- Sn (diamond cubic, Fd-3m, 8 atoms per cell, phase stable below 13.2 C): unit cell volume (lab-measured) 273.5 Å³